formula & symmetry & system & functional & remark & result \\
\hline
P21/c CaTiSiO5(100) on P-3m1 CaCd2Sb2(01-11), fit 2 & - & - & r2SCAN+rVV10 & - & ideal work of separation 0.612 J/m2; shortest distance across the interface 2.23 angstrom; interface dipole -0.702 eV \\
hexagonal Co$_{3}$Ge$_{3}$H$_{2}$Zr$_{3}$ & P-62m & - & r2SCAN & - & ρλ along the worst axis 53.1 ×10⁻¹⁶ Ω m² \\
orthorhombic GaLa$_{3}$N & Cmcm & - & r2SCAN+rVV10 & - & gallium electric field gradient (V$_{zz}$) 7.57 ×10²¹ V/m²; η of the EFG at Ga 0.63; Ga quadrupolar coupling constant C$_{Q}$ (absolute value) 31.3 MHz; highest NQR transition frequency for Ga 16.6 MHz; nitrogen electric field gradient (V$_{zz}$) 0.62 ×10²¹ V/m²; η of the EFG at N 0.05 \\
orthorhombic Cl$_{7}$K$_{2}$Pu$_{2}$ & Cmmm & - & r2SCAN+U & - & absolute local spin moment on Pu including SOC 5.01 μB; total spin mag. moment incl. SO coupling 10.73 μB per formula unit \\
tetragonal B$_{3}$Cr$_{5}$ & I4/mcm & - & r2SCAN & - & real dielectric function ε$_{1}$(633 nm) 1.2; optical dielectric constant (imaginary part, 633 nm) 19 \\
Ta3Ir & Pm-3n & - & r2SCAN & - & nearest-neighbour Ta–Ta distance 2.57 angstrom; NN Ta–Ir separation 2.87 angstrom \\
rhombohedral AlS$_{3}$Sc$_{3}$Se$_{3}$ & R3 & - & MACE-MPA-0 (machine-learned potential) & - & Hill-averaged shear modulus G$_{H}$ 33.91 GPa; VRH Young's modulus 87.96 GPa; elastic modulus C$_{11}$ 112.9 GPa; elastic modulus C$_{12}$ 51.16 GPa; elastic modulus C$_{13}$ 50.51 GPa; elastic modulus C$_{33}$ 120.0 GPa \\
cubic CaNaSb & F-43m & - & HSE06 & doubtful & hole effective mass (harmonic mean over directions) 1.512 m_0 \\
monoclinic LaNa$_{3}$Np$_{2}$Se$_{6}$ & C2/m & - & r2SCAN+rVV10 & - & conduction-band effective mass 0.45 m_0 \\
hexagonal ZnO (0001)A/orthorhombic Ca$_{2}$SnO$_{4}$ (010) stack & - & - & r2SCAN+rVV10 & - & ideal work of separation 2.03 J/m2; shortest distance across the interface 1.91 angstrom; interface dipole 0.462 eV \\
Ca3PdSb3 & C2/m & - & r2SCAN+rVV10 & - & average Bader charge of Ca 1.38 e; average Bader charge of Pd -0.78 e; average Bader charge of Sb -1.12 e \\
orthorhombic BeLuRbS$_{3}$ & Cmcm & - & r2SCAN shifted to the HSE06 gap & - & static refractive index n(0) 2.11; high-frequency dielectric constant 4.44; optical constant n at 589 nm 2.18; zero-frequency electronic birefringence Δn(0) 0.098; optical birefringence at 589 nm 0.119; V$_{d}$ 21 \\
triclinic Cl$_{8}$Cu$_{2}$HfNa & P-1 & - & r2SCAN+rVV10 & - & average volume per atom 24.1 Å^3/atom \\
rhombohedral InO$_{6}$YZn$_{3}$ & R3m & - & r2SCAN & - & computed minimum direct band gap 1.308 eV \\
trigonal Cd$_{2}$STe & P3m1 & - & r2SCAN and r2SCAN+rVV10 & - & static k value 10.2 \\
tetragonal CdZnTe$_{2}$ (100) [zincblende (110)]/cubic CdTe (110) junction & - & - & r2SCAN+rVV10 & not checked against measurements & VBO (CdZnTe$_{2}$ − CdTe) 0.09 eV; CBO (CdZnTe$_{2}$ − CdTe) 0.28 eV \\
MnBPO & Pmc21 & - & HSE06 & - & computed bandgap 0.51 eV \\
orthorhombic Cd$_{2}$OS & Cmc2$_{1}$ & - & r2SCAN shifted to the HSE06 gap & - & computed energy difference ΔE (absorption onset minus band gap) 0.21 eV; energy at which direct absorption first reaches 10 per micrometre 2.89 eV; direct optical absorption coefficient α at λ = 589 nm 6.3 per μm; photovoltaic efficiency limit of a 0.5 μm film from direct optical transitions 26.0 % \\
triclinic B$_{2}$BaMoO$_{6}$ & P-1 & - & r2SCAN+U & - & shear modulus 36.5 GPa; E 98.0 GPa; ν 0.34; density 4.58 g/cm^3; B 87.3 GPa; universal anisotropy 4.3 \\
ZB InP & - & nearest-neighbor Be$_{\mathrm{In}}$–Se$_{\mathrm{P}}$ pair & r2SCAN & - & binding energy for Be$_{\mathrm{In}}^{-}$ + Se$_{\mathrm{P}}^{+}$ → (Be$_{\mathrm{In}}$–Se$_{\mathrm{P}}$)$^{0}$ (isolated defects minus complex) 0.42 eV \\
hexagonal CuGaSr & P6$_{3}$/mmc & - & r2SCAN & - & compression modulus 46 GPa \\
cubic CoNiV$_{6}$ & Pm-3 & - & r2SCAN & - & unscreened Drude plasma energy 2.67 eV; position of the lowest plasmon resonance 11.70 eV; localized surface plasmon resonance quality factor −ε$_{1}$/ε$_{2}$ at 633 nm 0.35; solar absorptivity of the opaque material 31 %; daylight transmission at 10 nm thickness 12 %; average interband contribution to Im(ε) in the 800–2500 nm range 72 \\
orthorhombic La$_{2}$NSb & Pnma & - & r2SCAN+rVV10 & - & conduction-band effective mass 0.41 m_0 \\
NaLiCd2F6 & R3 & - & HSE06 & - & computed E$_{g}$^dir 5.76 eV; computed electronic band gap E$_{g}$ with SOC included 5.74 eV \\
RuAl(110) on TaN-ended Ta2N(−12−11) (ε-Fe2N structure) & - & - & r2SCAN+rVV10 & this method failed its lab check & ideal work of separation 4.37 J/m2; work of adhesion (capped at twice the metal surface energy) 4.37 J/m2; Young–Dupré contact angle 52 degrees \\
(100)-oriented orthorhombic BaGa$_{2}$Si$_{2}$ surface & Cmcm & slab thickness = 4.3 Å & r2SCAN & - & work function 3.26 eV \\
tetragonal AgBa$_{5}$Rh$_{2}$ & I4/mcm & - & r2SCAN & - & unscreened Drude plasma energy 2.05 eV; unscreened plasma energy (minimum over polarisation directions) 1.87 eV; position of the lowest plasmon resonance 7.94 eV; localized surface plasmon resonance quality factor −ε$_{1}$/ε$_{2}$ at 633 nm 0.04; solar absorptivity of the opaque material 47 %; daylight transmission at 10 nm thickness 30 % \\
Hf$_{0.762}$W$_{0.238}$Se$_{2}$ & P-3m1 & randomly substituted solid solution & r2SCAN+rVV10 & - & average volume per atom 24.2 Å^3/atom \\
monoclinic BaP$_{3}$ & C2/m & S$_{\mathrm{P}}$ defect, Wyckoff site 8j, x = 0.08, y = 0.27, z = 0.71, optimal growth conditions for forming the defect & r2SCAN+rVV10 with HSE06 band edges & further charges may be stable & charge-state +1 formation energy (E$_{F}$ at the VB maximum) 0.75 eV; charge-state 0 formation energy (E$_{F}$ at the VB maximum) 1.72 eV; charge-state -1 formation energy (E$_{F}$ at the VB maximum) 2.65 eV \\
tetragonal AuCTi$_{2}$V & P4/mmm & - & r2SCAN with spin–orbit coupling & - & magnetic anisotropy constant K 0.36 MJ/m³; magnetic anisotropy energy (MAE) 0.16 meV per magnetic atom \\
(110)-oriented cubic Laves phase Ir$_{2}$La surface & - & outermost layer half a plane of Ir, subsurface LaIr & r2SCAN & - & outward displacement of the outermost Ir atoms relative to the slab centre -0.24 angstrom \\
MgBi2F8 & C2/m & - & r2SCAN & - & softest optical mode frequency at q = 0 (negative if unstable) 83.14 cm-1 \\